Calculated properties

compound  symmetry  functional  remark  net moment [μB/formula unit]
Hf2SiAs3  P-4m2  DFT-r2SCAN  -  0.00
VAsBr  P3m1  HSEsol  another spin order may be lower  1.00
AlLiCs$_{2}$F$_{6}$  P-3m1  DFT-HSE06  -  0.00
Cr$_{2}$MnLiO$_{6}$  R3  DFT-r2SCAN  -  0.00
LiSbS2  Fd-3m  DFT-r2SCAN  -  0.00
GaFeN$_{2}$  I-42d  r2SCAN+rVV10  -  0.00
TlPb(CO3)F  P-6m2  DFT-r2SCAN  -  0.00